[DFT-r2SCAN] Na6ZnO4 (P63mc): total magnetic moment = 0.00 μB per formula unit
[DFT-r2SCAN] CoCaO3 (Pnma): total magnetic moment = 1.0 μB per formula unit